First-principles data

formula	symmetry	case	functional	remark	lowest stable charge [e]
ZrSiO4	I41/amd	F on O's site next to N on O's site	HSE06	the host may rearrange around F_O–N_O(-2); shallow levels aren't counted	-2
HfSiO4	I41/amd	Si on Hf's site next to interstitial H	HSE06	some electrons of Si_Hf–H_i(-3) may be the host's own; shallow levels aren't counted	-3
m-hafnium oxide	-	Ba substitutional on Hf	HSE06	shallow levels aren't counted	-2
h-BN	P63/mmc	Be on B's site next to Mg on B's site	HSE06	Be_B–Mg_B(-2) has rearranged away from the named sites; shallow levels aren't counted	-2